{"formula": "TiGe2", "sg": "Cmcm", "xc": "r²SCAN", "ρ × λ (worst axis) [×10⁻¹⁶ Ω m²]": 50.4}
{"formula": "HfCuGe", "sg": "P63/mmc", "xc": "GGA-PBEsol", "wavenumber of the lowest-lying optical phonon at the Brillouin zone centre (negative if imaginary) [cm⁻¹]": 51.69}
{"formula": "a-Si23.8B10.4Ba4.2O49.9N11.7", "xc": "r2SCAN+rVV10", "remark": "a learned potential made the glass", "average Born effective charge of B [e]": 2.10, "average Born effective charge of Ba [e]": 2.60, "average Born effective charge of N [e]": -1.99, "average Born effective charge of O [e]": -1.71, "average Born effective charge of Si [e]": 3.20}
{"formula": "RhPd2Ga8", "sg": "C2/m", "xc": "r²SCAN", "Rh 4d contribution to N(EF) in states per eV per Rh atom": 0.33, "Pd 4d contribution to N(EF) in states per eV per Pd atom": 0.22, "Ga 4s contribution to N(EF) in states per eV per Ga atom": 0.068, "Ga 4p contribution to N(EF) in states per eV per Ga atom": 0.26}